Compound & Symmetry & Functional & Result \\
\hline
CsK2RbSb2Zn & R3m & PBEsol+U & volume of the conventional unit cell (hexagonal axes, 21 atoms) 956.8 Å³ \\
ZrIBr & R$\bar{3}$m, rhombohedral & r2SCAN+rVV10 & volume of the conventional unit cell (hexagonal axes) 1003 Å³; number of atoms in the cell 36; volume per atom 27.86 Å³ \\
Pt$_5$IrNb$_2$ & I4/mmm, tetragonal & DFT (r2SCAN) & volume of the conventional unit cell 248.5 Å³; number of formula units Z 2 \\
Sn$_2$SbI & P3m1, trigonal & PBEsol+D3(BJ) & volume of the conventional unit cell (4 atoms) 143.3 Å³ \\
GaAl$_3$O$_4$ & C2, monoclinic & hybrid DFT (HSE06) & volume of the conventional unit cell (16 atoms) 205.3 Å³ \\
Rb$_2$AsOF$_5$ & I4mm, tetragonal & SevenNet-0+D3(BJ) (machine-learned potential) & volume of the conventional unit cell (Z = 2) 316.1 Å³ \\
Co$_3$Mo & R$\bar{3}$m, rhombohedral & DFT (r2SCAN) & volume of the conventional unit cell (hexagonal axes, 36 atoms) 407.9 Å³; volume per atom 11.33 Å³ \\
Bi$_4$SeS$_5$ & P2$_1$/m, monoclinic & vdW-DF-cx & volume of the conventional unit cell 499.5 Å³; number of formula units Z 2 \\
NiRh & P4/mmm, tetragonal & PET-OMAD-S (machine-learned potential) & volume of the conventional unit cell (Z = 1) 23.96 Å³ \\
MoAu5 & P2/m & hybrid DFT (HSE06) & volume of the conventional unit cell 106.2 Å³; number of formula units Z 1 \\
Pd$_2$Ba$_3$Ge$_4$ & C2/m, monoclinic & DFT (r2SCAN) & volume of the conventional unit cell 489.1 Å³; number of formula units Z 2 \\
AlAgPCl & R3m, rhombohedral & PBE+D3(BJ) & volume of the conventional unit cell (hexagonal axes) 227.4 Å³; number of formula units Z 3; volume per atom 18.95 Å³ \\